Sr2LaPd9 [P63/mmc] | r²SCAN | L* value: 79 | color coordinate a*: 1 | colour coordinate b*: 2 | C*: 2
tetragonal PtZn4 [#87] | r²SCAN | L* value: 84 | color coordinate a*: 2 | colour coordinate b*: 4 | C*: 5
orthorhombic LaYRhPd [#38] | r²SCAN | L* value: 78 | color coordinate a*: 0.00 | colour coordinate b*: 4 | C*: 4
Au8Sn2Si [C2/m] | r²SCAN | L* value: 88 | color coordinate a*: -1 | colour coordinate b*: 7 | C*: 7